First-principles data

## Ag5Zn2Al5 in C2/m, no. 12
r2SCAN results
formation energy: 0.01 eV/atom

## Sc3ZrCu2 in P4mm, no. 99
r2SCAN results
states at the Fermi level: 0.98 per eV per atom

## Ba2CuNpS5 in Cmc21, no. 36
r2SCAN+rVV10 results
distance to the next valence band of its spin: 0.00 eV

## BaRhAl in Pnma
r2SCAN results
elastic constant (C11): 70.1 GPa
elastic constant (C12): 21.5 GPa
elastic constant (C13): 17.7 GPa
elastic constant (C22): 69.3 GPa
elastic constant (C23): 14.5 GPa
elastic constant (C33): 42.5 GPa

## glassy Hf-La-O (cation ratio Hf:La = 64:36)
r2SCAN+rVV10 results
remark: a learned potential made the glass
harmonic heat capacity (100 K): 0.132 J/(g K)
harmonic heat capacity (150 K): 0.190 J/(g K)
harmonic heat capacity (200 K): 0.234 J/(g K)
harmonic heat capacity (250 K): 0.265 J/(g K)
harmonic heat capacity (300 K): 0.288 J/(g K)
harmonic heat capacity (400 K): 0.316 J/(g K)

## Na2HgIn2Br6 in C2/m, no. 12
r2SCAN+rVV10 results
energy above hull: 79 meV/atom
cohesive energy: 2.64 eV/atom
density: 4.37 g/cm³
formation energy with spin-orbit coupling: -1.067 eV/atom

## La3As2Te in P-3m1, no. 164
r2SCAN results
resistivity rise at 300 K: 0.35 % per K
resistivity at 77 K: 4.4 μΩ cm
resistivity of 8nm wire along best of three axes at 300 K: 51 μΩ cm
current weighted mean free path at 300 K: 13 nm
Drude lifetime at 300 K: 21 fs
electronic thermal conductivity by Wiedemann Franz at 300 K: 29 W/(m K)

## Pnma SnS(100) on R-3m GaGeTe(0001)
r2SCAN+rVV10 results
work of separation: 0.282 J/m²
shortest distance across: 3.66 Å
interface dipole: 0.0822 eV

## MgCr5Te3Se5 in Cm, no. 8
PBEsol results
remark: doubtful: the cell and its end members may not have kept one structure
energy of mixing from MgCr5Te8 and MgCr5Se8 in the F-43m structure: -8.736 meV/atom

## NbMo in Imma
optPBE-vdW results
density of states within about 0.2 eV of the Fermi level: 0.614 states/eV per atom
mean Fermi velocity: 6.627 10⁵ m/s
Drude plasma energy (mean over directions): 7.298 eV
resistivity times mean free path, ρλ (mean over directions): 7.334 10⁻¹⁶ Ω m²

## La3Ni in Pnma, no. 62
r2SCAN results
bulk modulus: 24 GPa

## ZrRuP2 in Cm
r2SCAN+rVV10 results
magnetic moment: 0.00 μB/atom

## 2H delafossite AgAlO2, S_{O}, site fraction 1/16
vdW-DF-cx results
remark: doubtful: it includes the strain energy of another functional's geometry
substitution energy: 3.82 eV

## Y3TiGa12 in P4/mmm, no. 123
r2SCAN results
width of hyperbolic range: 0.00 eV
mean interband ε2 from 800 to 2500 nm: 43

## RuPtNi2Ge2 in P4mm, no. 99
SevenNet-0 (machine-learned potential) results
lowest optical phonon at the zone centre (negative if imaginary): 24.86 cm⁻¹

## CdAt2 in I-42d
HSE06 results
elastic constant C13: 5.05 GPa
elastic constant C33: 10.11 GPa
elastic constant C44: 5.59 GPa
Poisson's ratio (Hill average): 0.229
longitudinal speed of sound in a polycrystal: 1.220 km/s
transverse speed of sound in a polycrystal: 0.723 km/s

## Li2SnSiS4 in I-42m, no. 121
r2SCANh results
magnetic moment: 0.00 μB/atom

## ScZrRuRh in P4mm, no. 99
vdW-DF3-opt2 results
remark: doubtful
density of states within about 0.2 eV of the Fermi level: 0.368 states/eV per atom
mean Fermi velocity: 3.212 10⁵ m/s

## Zr6BI12 in R-3, neutral Zr-on-I antisite (3-fold site), 38-atom cell, from the pure elements
PET-OMAD-S (machine-learned potential) results
formation energy: 3.92 eV

## CuBe2GaSe4 in I-42m, no. 121
r2SCAN results
remark: signs depend on the cell's orientation
electrons' part of the Pockels coefficient (r63): -0.65 pm/V
electrons' part of the Pockels coefficient (r41): -0.64 pm/V

## Mg3NiRh2 in Cmmm, no. 65
r2SCAN results
remark: the magnetic order is undecided
magnetic moment: 0.00 μB/atom

## Mg2ZnTe3 in Cc, no. 9, Al_{Mg}, at (0, 0.08, 0), Wyckoff 4a
r2SCAN+rVV10 with HSE06 band edges results
unpaired electrons (charge +1): 0.00
unpaired electrons (charge 0): 1
unpaired electrons (charge -1): 0.00

## Pt2AgZn6 in C2/m
r2SCAN results
remark: metallic, and in good metals electrons carry most of the heat
bulk over shear modulus: 3.56
longitudinal sound speed: 4.07 km/s
transverse sound speed: 1.84 km/s
mean sound speed: 2.07 km/s
Debye temperature: 254 K
minimum lattice thermal conductivity: 0.73 W/(m K)

## Li2BaSi in Pmmn, no. 59
r2SCAN results
bulk modulus: 28 GPa

## TiRuNiAl in P4mm, no. 99
LDA results
formation energy: -0.67 eV/atom

## Mg2SnO4 in Pbam, no. 55, n-type carriers
HSE06 + spin-orbit coupling results
highest power factor over relaxation time (300 K): 2.4 ×10¹⁰ W/(m K² s)
highest power factor over relaxation time (600 K): 6.6 ×10¹⁰ W/(m K² s)
highest power factor over relaxation time (900 K): 12 ×10¹⁰ W/(m K² s)

## hcp Ho
r2SCAN results
states at the Fermi level per eV per atom of its element (Ho 5d): 0.76

## RbPbBeBr5 in C2/c, no. 15
r2SCAN+rVV10 results
nearest neighbours (Be–Br): 2.19 Å
nearest neighbours (Pb–Br): 2.88 Å
nearest neighbours (Rb–Br): 3.25 Å

## Ti3WZn2 in P4/mmm
r2SCAN results
log moment slope with log volume: 3.77
hydrostatic bulk modulus: 132 GPa

## Na3VOS3 in Cmc21, no. 36
r2SCAN results
r2SCAN gap without the coupling: 2.18 eV

## Cu3NbTe3Se in R3m, no. 160
HSE06 + spin-orbit coupling results
undoped Seebeck coefficient with scattering by density of states (900 K): 746 μV/K

## CaIrPdGa2 in P4/nmm, no. 129
r2SCAN results
shear modulus: 27.7 GPa
Young's modulus: 76.9 GPa
Poisson ratio: 0.39
density: 8.65 g/cm³
hydrostatic bulk modulus: 112 GPa
universal anisotropy index: 0.48